DFT results

compound; symmetry; method; result
intermetallic Pt2Zn3; C2/m; r²SCAN; "platinum 5d density of states at the Fermi energy per eV per platinum atom 0.23; zinc 3d density of states at the Fermi energy per eV per zinc atom 0.009"
intermetallic BaMgAu4Ga2; R-3m; r²SCAN; "barium 5d density of states at the Fermi energy per eV per barium atom 0.53; gold 5d density of states at the Fermi energy per eV per gold atom 0.090; gallium 4s density of states at the Fermi energy per eV per gallium atom 0.10; gallium 4p density of states at the Fermi energy per eV per gallium atom 0.61"
intermetallic SrMg4In; Pmma; r²SCAN; "strontium 4d density of states at the Fermi energy per eV per strontium atom 0.67; indium 5s density of states at the Fermi energy per eV per indium atom 0.028; indium 5p density of states at the Fermi energy per eV per indium atom 0.28"
La4GePSe2; P2/m; r2SCAN+rVV10; "lanthanum 5d density of states at the Fermi energy per eV per lanthanum atom 0.40; lanthanum 4f density of states at the Fermi energy per eV per lanthanum atom 0.058; germanium 4s density of states at the Fermi energy per eV per germanium atom 0.001; germanium 4p density of states at the Fermi energy per eV per germanium atom 0.13; phosphorus 3p density of states at the Fermi energy per eV per phosphorus atom 0.048; selenium 4p density of states at the Fermi energy per eV per selenium atom 0.047"
dysprosium iridium boride DyIr3B2; P6/mmm; r²SCAN; "dysprosium 5d density of states at the Fermi energy per eV per dysprosium atom 0.17; iridium 5d density of states at the Fermi energy per eV per iridium atom 0.34; boron 2p density of states at the Fermi energy per eV per boron atom 0.13"
intermetallic MnRuPtZn; F-43m; r²SCAN; "manganese 3d density of states at the Fermi energy per eV per manganese atom 0.47; ruthenium 4d density of states at the Fermi energy per eV per ruthenium atom 1.30; platinum 5d density of states at the Fermi energy per eV per platinum atom 0.30; zinc 3d density of states at the Fermi energy per eV per zinc atom 0.021"
intermetallic Ta3Nb13; Amm2; r²SCAN; "tantalum 5d density of states at the Fermi energy per eV per tantalum atom 1.17; niobium 4d density of states at the Fermi energy per eV per niobium atom 1.15"
intermetallic Sr2AgIn; Fm-3m; r²SCAN; "strontium 4d density of states at the Fermi energy per eV per strontium atom 0.56; silver 4d density of states at the Fermi energy per eV per silver atom 0.063; indium 5s density of states at the Fermi energy per eV per indium atom 0.016; indium 5p density of states at the Fermi energy per eV per indium atom 1.52"
CaCu9Ag2; R-3m; r²SCAN; "calcium 3d density of states at the Fermi energy per eV per calcium atom 0.28; copper 3d density of states at the Fermi energy per eV per copper atom 0.10; silver 4d density of states at the Fermi energy per eV per silver atom 0.037"
intermetallic Ti4Rh3; R-3; r²SCAN; "titanium 3d density of states at the Fermi energy per eV per titanium atom 0.92; rhodium 4d density of states at the Fermi energy per eV per rhodium atom 0.64"
cesium mercury tin chloride Cs2Hg2SnCl4; I4/mmm; r2SCAN+rVV10; "mercury 5d density of states at the Fermi energy per eV per mercury atom 0.004; tin 5s density of states at the Fermi energy per eV per tin atom 0.072; tin 5p density of states at the Fermi energy per eV per tin atom 0.13; chlorine 3p density of states at the Fermi energy per eV per chlorine atom 0.019"
Pd7AgAs2; I4/mmm; r²SCAN; "palladium 4d density of states at the Fermi energy per eV per palladium atom 0.33; silver 4d density of states at the Fermi energy per eV per silver atom 0.11; arsenic 4s density of states at the Fermi energy per eV per arsenic atom 0.064; arsenic 4p density of states at the Fermi energy per eV per arsenic atom 0.56"
intermetallic Mg5Pt6Ag; Immm; r²SCAN; "platinum 5d density of states at the Fermi energy per eV per platinum atom 0.21; silver 4d density of states at the Fermi energy per eV per silver atom 0.063"
intermetallic BaMgAu2; R-3m; r²SCAN; "barium 5d density of states at the Fermi energy per eV per barium atom 0.74; gold 5d density of states at the Fermi energy per eV per gold atom 0.040"
strontium zinc germanide Sr2Zn3Ge; Fmmm; r²SCAN; "strontium 4d density of states at the Fermi energy per eV per strontium atom 0.53; zinc 3d density of states at the Fermi energy per eV per zinc atom 0.006; germanium 4s density of states at the Fermi energy per eV per germanium atom 0.020; germanium 4p density of states at the Fermi energy per eV per germanium atom 0.42"
intermetallic BaCu8Zn4; I4/mmm; r²SCAN; "barium 5d density of states at the Fermi energy per eV per barium atom 1.13; copper 3d density of states at the Fermi energy per eV per copper atom 0.11; zinc 3d density of states at the Fermi energy per eV per zinc atom 0.013"
W3Mn3C; Fd-3m; r²SCAN; "tungsten 5d density of states at the Fermi energy per eV per tungsten atom 0.46; manganese 3d density of states at the Fermi energy per eV per manganese atom 0.43; carbon 2p density of states at the Fermi energy per eV per carbon atom 0.052"
cobalt zinc gallium boride Co5Zn2GaB2; P4/mbm; r²SCAN; "cobalt 3d density of states at the Fermi energy per eV per cobalt atom 0.60; zinc 3d density of states at the Fermi energy per eV per zinc atom 0.014; gallium 4s density of states at the Fermi energy per eV per gallium atom 0.010; gallium 4p density of states at the Fermi energy per eV per gallium atom 0.16; boron 2p density of states at the Fermi energy per eV per boron atom 0.14"
Mg5Al2; Ibam; r²SCAN; aluminum 3p density of states at the Fermi energy per eV per aluminum atom 0.65
chromium vanadium telluride Cr3VTe8; P-1; r2SCAN+rVV10; "chromium 3d density of states at the Fermi energy per eV per chromium atom 0.27; vanadium 3d density of states at the Fermi energy per eV per vanadium atom 0.79; tellurium 5s density of states at the Fermi energy per eV per tellurium atom 0.007; tellurium 5p density of states at the Fermi energy per eV per tellurium atom 0.38"
Y4NiTe2Se; P2/m; r2SCAN+rVV10; "yttrium 4d density of states at the Fermi energy per eV per yttrium atom 0.74; nickel 3d density of states at the Fermi energy per eV per nickel atom 0.24; tellurium 5s density of states at the Fermi energy per eV per tellurium atom 0.005; tellurium 5p density of states at the Fermi energy per eV per tellurium atom 0.11; selenium 4p density of states at the Fermi energy per eV per selenium atom 0.049"
Sc2ZrPd5; Pbam; r²SCAN; "scandium 3d density of states at the Fermi energy per eV per scandium atom 0.59; zirconium 4d density of states at the Fermi energy per eV per zirconium atom 1.02; palladium 4d density of states at the Fermi energy per eV per palladium atom 0.16"
Cu2Te2Se; P-1; r²SCAN; "copper 3d density of states at the Fermi energy per eV per copper atom 0.11; tellurium 5s density of states at the Fermi energy per eV per tellurium atom 0.008; tellurium 5p density of states at the Fermi energy per eV per tellurium atom 0.28; selenium 4p density of states at the Fermi energy per eV per selenium atom 0.22"
calcium bismuth antimonide Ca8Bi3Sb3; C2; r2SCAN+rVV10; "calcium 3d density of states at the Fermi energy per eV per calcium atom 0.29; bismuth 6s density of states at the Fermi energy per eV per bismuth atom 0.005; bismuth 6p density of states at the Fermi energy per eV per bismuth atom 1.34; antimony 5s density of states at the Fermi energy per eV per antimony atom 0.006; antimony 5p density of states at the Fermi energy per eV per antimony atom 0.87"
Ba8IrPt2Ag; P2/m; r²SCAN; "barium 5d density of states at the Fermi energy per eV per barium atom 0.32; iridium 5d density of states at the Fermi energy per eV per iridium atom 0.081; platinum 5d density of states at the Fermi energy per eV per platinum atom 0.034; silver 4d density of states at the Fermi energy per eV per silver atom 0.007"
intermetallic Mg2HfRh3; P-3m1; r²SCAN; "hafnium 5d density of states at the Fermi energy per eV per hafnium atom 0.28; rhodium 4d density of states at the Fermi energy per eV per rhodium atom 0.21"
intermetallic Ag4ZnAl; Cmmm; r²SCAN; "silver 4d density of states at the Fermi energy per eV per silver atom 0.044; zinc 3d density of states at the Fermi energy per eV per zinc atom 0.005; aluminum 3p density of states at the Fermi energy per eV per aluminum atom 0.45"
Y8Ge5Se; I-4; r²SCAN; "yttrium 4d density of states at the Fermi energy per eV per yttrium atom 0.88; germanium 4s density of states at the Fermi energy per eV per germanium atom 0.006; germanium 4p density of states at the Fermi energy per eV per germanium atom 0.090; selenium 4p density of states at the Fermi energy per eV per selenium atom 0.049"
TiNiRuGa; F-43m; r²SCAN; "titanium 3d density of states at the Fermi energy per eV per titanium atom 0.66; nickel 3d density of states at the Fermi energy per eV per nickel atom 0.61; ruthenium 4d density of states at the Fermi energy per eV per ruthenium atom 0.47; gallium 4s density of states at the Fermi energy per eV per gallium atom 0.016; gallium 4p density of states at the Fermi energy per eV per gallium atom 0.23"
lanthanum ruthenium rhodium silicide LaRuRhSi2; I-4m2; r²SCAN; "lanthanum 5d density of states at the Fermi energy per eV per lanthanum atom 0.77; lanthanum 4f density of states at the Fermi energy per eV per lanthanum atom 0.073; ruthenium 4d density of states at the Fermi energy per eV per ruthenium atom 0.44; rhodium 4d density of states at the Fermi energy per eV per rhodium atom 0.27; silicon 3p density of states at the Fermi energy per eV per silicon atom 0.24"
intermetallic YFeGa2; Cmmm; r²SCAN; "yttrium 4d density of states at the Fermi energy per eV per yttrium atom 0.49; iron 3d density of states at the Fermi energy per eV per iron atom 0.73; gallium 4s density of states at the Fermi energy per eV per gallium atom 0.019; gallium 4p density of states at the Fermi energy per eV per gallium atom 0.24"
cesium europium magnesium telluride CsEuMgTe3; Cmcm; r2SCAN+rVV10; "europium 5d density of states at the Fermi energy per eV per europium atom 0.054; europium 4f density of states at the Fermi energy per eV per europium atom 1.46; tellurium 5s density of states at the Fermi energy per eV per tellurium atom 0.002; tellurium 5p density of states at the Fermi energy per eV per tellurium atom 0.40"